| Formula | Symmetry | Functional | Remark | Formation energy [eV per atom] |
|---|---|---|---|---|
| 6H-CaAlSi | - | DFT-r2SCAN | - | -0.4 |
| LiVO3 | P21 | DFT-r2SCAN | - | -2.5 |
| Ca3Zn2Ga | P4/mmm | DFT-r2SCAN | - | -0.3 |
| La2Rh2Al | C2/c, no. 15 | DFT-r2SCAN | - | -0.8 |
| CsKCa2Bi2 | P4mm, no. 99 | LDA+SOC | - | -0.8 |
| NaLi2NpO4 | I-4m2, no. 119 | r²SCAN+U | - | -2.6 |
| Ba4Pd2CuAuP4 | Imm2 | SOGGA | - | -0.9 |
| La3Ni2Si4 | C2/m, no. 12 | DFT-r2SCAN | - | -0.8 |
| Sc2TiZnN | P4/mmm | DFT-r2SCAN | - | -1.0 |
| Na2LiSb | P63/mmc, no. 194 | vdW-DF3-opt1 | - | -0.5 |
| MgBePb2P4 | I-4, no. 82 | DFT (LDA) | doubtful: it includes the strain energy of another functional's geometry | 0.0 |
| LaBSe3 | P21/c | DFT-r2SCAN | - | -1.2 |